Computed values

We ran r2SCAN meta-GGA on GaRuSbO6 (#102) (at 300 K) and found that its phonon frequency at 50% of cumulative κ_lat (grain size 100 nm) is 129 cm-1 and its phonon frequency at 90% of cumulative κ_lat (grain size 100 nm) is 259 cm-1. We ran r2SCAN meta-GGA on AgPdF4 (#12) (at 300 K) and found that its phonon frequency at 50% of cumulative κ_lat (grain size 100 nm) is 54 cm-1 and its phonon frequency at 90% of cumulative κ_lat (grain size 100 nm) is 215 cm-1.